At the r2SCAN+rVV10 level, Mo(110)/Mg-terminated KMgF3(001) shows a spacing of 2.49 Å.

At the PBEsol level, the (110) surface of Ru4GeSi3 [P4/mmm] (6.2 Å film) shows a density of states within about 0.2 eV of the Fermi level of 0.581 states/eV per atom.

At the PBEsol level, BaBiSe2F [P4/nmm, no. 129] (+1.5% [110] uniaxial strain) (remark: doubtful: two programs disagree under PBEsol) shows a hole mass (harmonic mean over directions) of 1.688 m_e.

According to r2SCAN+rVV10 with HSE06 band edges, TiN(001)/Y2SiO5(001) has an electron barrier of 2.25 eV.